1. IrZrAs (Pnma): r²SCAN net moment per formula unit 0.00 μB